## amorphous B64Zn36 oxide
r2SCAN+rVV10 results
remark: a learned potential made the glass
mass per unit volume: 3.343 g/cm3
tensile modulus: 62.713 GPa
average cation CN: 3.618
avg. bond length: 1.647 angstrom
energy of formation: -2.235 eV/atom

## zinc aluminum boride (ZnAlB₆) (space group Cmce)
r2SCAN results
crystal density: 3.46 g/cm3
energy relative to competing phases: 211 meV/atom
E_coh per atom: 5.11 eV/atom
DOS(E_F): 0.09 per eV per atom

## Tm₄B₃C₄ (space group P1̄)
r2SCAN results
crystal density: 8.84 g/cm3

## calcium gold oxide (Ca₆AuO₈) (space group I4/mmm)
r2SCAN results
crystal density: 4.38 g/cm3
energy relative to competing phases: 53 meV/atom
E_coh per atom: 5.17 eV/atom

## Co₃Pt₈ intermetallic (space group C2/m)
PBEsol results
crystal density: 18.82 g/cm3
average nearest-neighbor distance: 2.615 angstrom
a: 8.503 angstrom
cell parameter along the b axis: 3.814 angstrom
cell length c: 9.812 angstrom
∠(a, c) of the conventional cell: 105.5 °

## Zr₂Co₁₇ intermetallic (space group R3̄m)
r2SCAN results
crystal density: 8.59 g/cm3
E_coh per atom: 4.90 eV/atom
DOS(E_F): 0.76 per eV per atom

## Na4IrO4 (space group I4/m)
r2SCAN results
crystal density: 4.87 g/cm3
energy relative to competing phases: -36 meV/atom
E_coh per atom: 3.97 eV/atom

## Be₂Ge₂As₃P (space group C2)
r2SCAN results
crystal density: 4.54 g/cm3
energy relative to competing phases: 3 meV/atom
E_coh per atom: 3.68 eV/atom